Simulation summary

Task: estimate the r2SCAN meta-GGA result for HfZrAs2Se2 in Imm2.
Answer: cell volume V 245.0 Å³ and number of atoms in the cell 12